First-principles data

TiWSi2 (Pmm2) by PBE => unit cell volume 59.27 Å³, number of formula units Z 1, volume per atom 14.82 Å³
MgCr5S8 (F-43m, cubic) by PBEsol => unit cell volume (56 atoms) 999.4 Å³
Sr3Pt4Ga4 (I-43m, cubic) by r2SCAN => unit cell volume (Z = 2) 481.6 Å³
BaMgAg5P2 (P4/mmm, tetragonal) by PBEsol => unit cell volume (Z = 1) 173.6 Å³
TaWS4 (P-6m2) by r2SCAN+D3(BJ) => unit cell volume 111.3 Å³, number of formula units Z 1
HfZrV2W2 (Pmma, orthorhombic) by LDA => unit cell volume 197.6 Å³, number of atoms in the cell 12
HfCoRhIn (F-43m) by r2SCAN => unit cell volume 257.3 Å³, number of atoms in the cell 16, volume per atom 16.08 Å³
NdCuS2 (P21/c) by HSE06 => unit cell volume 319.8 Å³, number of formula units Z 4
Pd6GaAl5 (Immm, orthorhombic) by r2SCAN => unit cell volume (Z = 2) 341.8 Å³, volume per atom 14.24 Å³
Ac2O2BrCl (P4mm, tetragonal) by r2SCAN => unit cell volume (6 atoms) 135.6 Å³
Cr3Si-type Nb3Rh by PET-OMat-S (machine-learned potential) => unit cell volume (Z = 2) 138.5 Å³
Al4AsN3 (P-43m, cubic) by PET-OMAD-S (machine-learned potential) => unit cell volume 104.6 Å³, number of atoms in the cell 8, volume per atom 13.07 Å³
MgHg2BeTe4 (P-4m2, tetragonal) by WC => unit cell volume 246.3 Å³, number of formula units Z 1
Si4C3Sn (P3m1) by PBEsol => unit cell volume (8 atoms) 110.3 Å³, volume per atom 13.79 Å³
Ge2ZrHfO6 (P4/mmm, tetragonal) by SevenNet-l3i5 (machine-learned potential) => unit cell volume 139.6 Å³, number of atoms in the cell 10
Mg3Ag4Al (I4/mmm, tetragonal) by HSE06 => unit cell volume 284.0 Å³, number of atoms in the cell 16
InAl2P2As (Imm2, orthorhombic) by PBEsol => unit cell volume 272.8 Å³, number of formula units Z 2
Ge2TiZrO6 (P4/mmm, tetragonal) by SevenNet-l3i5 (machine-learned potential) => unit cell volume 128.4 Å³, number of formula units Z 1
SmBiV2O8 (I-4m2) by PBE+U => unit cell volume 352.8 Å³, number of atoms in the cell 24
MnTlSn (I4mm) by LDA => unit cell volume (6 atoms) 126.8 Å³
Zr5CoSb3 (P63/mcm, hexagonal) by r2SCAN => unit cell volume 372.6 Å³, number of atoms in the cell 18
Nb4Mn6SiGe (P-3m1, trigonal) by PBEsol => unit cell volume (12 atoms) 157.8 Å³, volume per atom 13.15 Å³
FrCo2F7 (P4/mmm, tetragonal) by r2SCAN+U => unit cell volume (10 atoms) 155.6 Å³
Cs2OsO2F4 (C2/m, monoclinic) by PBEsol => unit cell volume 334.5 Å³, number of formula units Z 2, volume per atom 18.58 Å³
C8H8N2O2 (C2/c, monoclinic) by rVV10 => unit cell volume 722.9 Å³, number of atoms in the cell 80
CoPdMn (I4mm, tetragonal) by MACE-MPA-0 (machine-learned potential) (remark: not the ground state; doubtful: it relaxed to a cell whose proportions differ from the given one's by over 8%) => unit cell volume (Z = 2) 80.60 Å³
ScAlAs2 (R-3m) by PBE => unit cell volume (hexagonal axes) 236.3 Å³, number of atoms in the cell 12
ScTi2N3 (Immm) by r2SCAN => unit cell volume (12 atoms) 120.1 Å³
ordered Hg0.2Cd0.8Te (R3m, rhombohedral) by r2SCAN => unit cell volume (hexagonal axes) 1059 Å³, number of atoms in the cell 30
Zr4S7Se (P3m1, trigonal) by PBE+D3(BJ) => unit cell volume 265.3 Å³, number of formula units Z 1, volume per atom 22.11 Å³
Ir3Ge4 (Pnma, orthorhombic) by r2SCAN => unit cell volume 446.9 Å³, number of formula units Z 4
CrRh (P4/mmm, tetragonal) by r2SCAN => unit cell volume (Z = 1) 25.20 Å³, volume per atom 12.60 Å³